- AgBiO<sub>3</sub> (silver bismuth oxide) [R-3, No. 148]: r2SCAN+rVV10 cell volume V (hexagonal axes, 30 atoms) 432.3 Å³
- ScTe<sub>4</sub> (scandium telluride) [P4/mcc, No. 124]: r2SCAN cell volume V (10 atoms) 322.2 Å³
- Ba<sub>2</sub>CuO<sub>2</sub>Cl [P-3m1, No. 164]: r2SCAN+rVV10 cell volume V 147.5 Å³, number of atoms in the cell 6, volume per atom 24.59 Å³
- TiP<sub>2</sub> (titanium phosphide) [Pnma, No. 62]: r2SCAN cell volume V (12 atoms) 170.5 Å³
- Hg<sub>2</sub>Cd<sub>2</sub>S<sub>3</sub>Se [P3m1, No. 156]: PET-OMAD-S (machine-learned potential) cell volume V 206.9 Å³, number of formula units Z 1
- Mg<sub>16</sub>GaAl<sub>12</sub> intermetallic [R3m, No. 160]: r2SCAN cell volume V (hexagonal axes) 1706 Å³, number of atoms in the cell 87, volume per atom 19.61 Å³
- UPuCl8 [I-4]: r2SCAN+U cell volume V (20 atoms) 517.4 Å³, volume per atom 25.87 Å³
- Li<sub>2</sub>RuO<sub>3</sub> (lithium ruthenium oxide) [C2/m, No. 12]: r2SCAN cell volume V 208.8 Å³, number of atoms in the cell 24
- Ag2IBr [P4/mmm]: r2SCAN cell volume V 106.0 Å³, number of formula units Z 1
- CuGaSe<sub>2</sub> (copper gallium selenide) [P4/mmm, No. 123]: PBEsol cell volume V (4 atoms) 71.51 Å³
- Pb<sub>3</sub>TiO<sub>5</sub> (lead titanium oxide) [P4/nmm, No. 129]: r2SCAN+rVV10 cell volume V 296.5 Å³, number of formula units Z 2
- FeMoO(PO4) [Imma, No. 74]: r2SCAN+U cell volume V (Z = 4) 385.0 Å³
- scheelite-type BaMoO<sub>4</sub>: PET-OMat-S (machine-learned potential) cell volume V 418.1 Å³, number of atoms in the cell 24
- Ni5GeSn [P4/mmm]: PET-OMat-S (machine-learned potential) cell volume V (Z = 1) 93.38 Å³, volume per atom 13.34 Å³
- BSe [R-3m]: r2SCAN+rVV10 cell volume V (hexagonal axes) 195.1 Å³, number of formula units Z 6
- HfVF<sub>6</sub> (hafnium vanadium fluoride) [Fm-3m, No. 225]: PBEsol cell volume V 523.5 Å³, number of formula units Z 4
- AlB2-type ZrB<sub>2</sub>: LDA cell volume V (3 atoms) 29.70 Å³, volume per atom 9.900 Å³
- ScP (scandium phosphide) [P6<sub>3</sub>/mmc, No. 194]: r2SCAN cell volume V (Z = 4) 153.1 Å³
- BaTiS<sub>4</sub> (barium titanium sulfide) [C2/c, No. 15]: PBEsol cell volume V 641.6 Å³, number of formula units Z 4
- AgGaGeSe<sub>4</sub> [I-4, No. 82]: r2SCANh cell volume V (Z = 2) 363.7 Å³
- Fe2CoGaN [P4/mmm]: r2SCAN cell volume V 53.80 Å³, number of atoms in the cell 5
- Y<sub>3</sub>C<sub>4</sub>I<sub>2</sub> [P2/c, No. 13]: rev-vdW-DF2 cell volume V 379.4 Å³, number of formula units Z 2
- ZrTaMoSi<sub>6</sub> (zirconium tantalum molybdenum silicide) [P2, No. 3]: PBE cell volume V (9 atoms) 134.2 Å³
- Cs<sub>2</sub>LiCuTeSe [P4/nmm, No. 129]: r2SCAN+rVV10 cell volume V 355.4 Å³, number of atoms in the cell 12